{"formula": "V₃Al", "sg": "Pm3̄n", "xc": "HSE", "remark": "other calculations of this phase find no net moment", "net moment per formula unit [μB]": 2.09}
{"formula": "Ca₂(CN₂)F₂", "sg": "P3̄m1", "xc": "HSE", "total magnetic moment [μB/formula unit]": 0.00}
{"formula": "Cu2InS3", "sg": "Fdd2", "xc": "r²SCAN", "total magnetic moment per formula unit [μ_B]": 0.00}
{"formula": "A15 V₃Sb", "xc": "r²SCAN", "magnetic moment per formula unit [μB]": 0.00}
{"formula": "Lu2Br5Cl", "sg": "Pnc2", "xc": "r²SCAN", "M_tot [μB per formula unit]": 0.00}
{"formula": "Co3MnO8", "sg": "P-3m1", "xc": "r²SCAN", "magnetic moment [μB/formula unit]": 0.00}
{"formula": "LuO(OH)", "sg": "P2₁/m", "xc": "GGA-PBE", "magnetic moment per formula unit [μB]": 0.00}
{"formula": "Rb3PbF6", "sg": "P21/c", "xc": "HSE", "remark": "the magnetic order is undecided", "net moment [μB/formula unit]": 0.00}